Simulation summary

HSE06+BSE predicts that triclinic C$_6$H$_6$N$_4$O$_2$ (space group P$\bar{1}$, #2) has a binding energy of the lowest direct exciton of 2.276 eV and an energy of the lowest bright exciton of 2.996 eV.